Computed values

Formula  Space group  Functional  Result
copper nickel manganese oxide CuNi₇Mn₂O₁₀  C2/m, No. 12  r2SCAN+U  cell volume V (Z = 2) 381.6 Å³
intermetallic CuAuSn₈  C222, No. 21  PBEsol  cell volume 481.9 Å³; number of formula units Z 2